Calculated properties

Formula & Space group & Functional & Result \\
\hline
hexagonal Al$_{2}$GaP$_{3}$ & P6$_{3}$mc & r²SCAN & unit-cell edge length a 3.856 Å; c 19.04 Å \\
CaPbMgCl6 & P-31c & HSE & calculated electronic band gap 5.22 eV \\